Ba2UMnS6 in Fm-3m, cubic
functional: GGA-PBEsol
Poisson's ratio (Hill average): 0.305
longitudinal speed of sound in a polycrystal: 4.459 km/s
transverse speed of sound in a polycrystal: 2.360 km/s
elastic Debye temperature: 273.2 K

MgPd2Cu in Fm-3m, cubic
functional: HSE
Poisson's ratio (Hill average): 0.298
longitudinal speed of sound in a polycrystal: 4.809 km/s
transverse speed of sound in a polycrystal: 2.577 km/s
elastic Debye temperature: 351.8 K